Simulation summary

compound & space group & theory & result \\
\hline
Cu$_{2}$PuP$_{2}$ & P$\bar{3}$m1 & DFT (r2SCAN) & energy above the hull (EAH) 0.0 meV atom⁻¹; atomisation energy per atom 4.32 eV per atom; total DOS at the Fermi energy 0.46 per eV per atom; γ$_{bare}$ 5.35 mJ/(mol K²); calculated density 8.48 g/cm³; formation energy E$_{f}$ calculated with spin–orbit coupling (SOC) -0.762 eV per atom \\
Ir$_{3}$Ni & I4/mmm & DFT (r2SCAN) & energy above the hull (EAH) 18 meV atom⁻¹; atomisation energy per atom 6.50 eV per atom; total DOS at the Fermi energy 1.00 per eV per atom; γ$_{bare}$ 9.40 mJ/(mol K²); calculated density 19.65 g/cm³; formation energy E$_{f}$ calculated with spin–orbit coupling (SOC) 0.001 eV per atom \\
MnCrSc & Amm2 & DFT (r2SCAN) & energy above the hull (EAH) 44 meV atom⁻¹; atomisation energy per atom 3.61 eV per atom; total DOS at the Fermi energy 0.78 per eV per atom; γ$_{bare}$ 5.49 mJ/(mol K²); calculated density 4.79 g/cm³ \\
Ag$_{6}$Co$_{2}$TiZr$_{7}$ & I4mm & PBEsol+DMFT & Sommerfeld coefficient γ 54.78 mJ/(mol K²) \\
SnIn$_{3}$Sc$_{4}$ & Pmma & DFT (r2SCAN) & energy above the hull (EAH) 62 meV atom⁻¹; atomisation energy per atom 3.86 eV per atom; total DOS at the Fermi energy 0.63 per eV per atom; γ$_{bare}$ 11.84 mJ/(mol K²); calculated density 5.97 g/cm³; formation energy E$_{f}$ calculated with spin–orbit coupling (SOC) -0.541 eV per atom \\
In$_{2}$Ti$_{6}$N & P4/mmm & DFT (r2SCAN) & energy above the hull (EAH) 34 meV atom⁻¹; atomisation energy per atom 4.82 eV per atom; total DOS at the Fermi energy 0.69 per eV per atom; γ$_{bare}$ 14.58 mJ/(mol K²); calculated density 5.98 g/cm³ \\
In$_{3}$Ni$_{2}$La$_{4}$ & P2/m & DFT (r2SCAN) & energy above the hull (EAH) 16 meV atom⁻¹; atomisation energy per atom 4.12 eV per atom; total DOS at the Fermi energy 0.75 per eV per atom; γ$_{bare}$ 15.93 mJ/(mol K²); calculated density 7.08 g/cm³ \\
Au$_{3}$Pd$_{4}$Fe$_{2}$ & C2/m & DFT (r2SCAN) & energy above the hull (EAH) 68 meV atom⁻¹; atomisation energy per atom 4.08 eV per atom; total DOS at the Fermi energy 0.65 per eV per atom; γ$_{bare}$ 13.77 mJ/(mol K²); calculated density 13.6 g/cm³; formation energy E$_{f}$ calculated with spin–orbit coupling (SOC) -0.084 eV per atom \\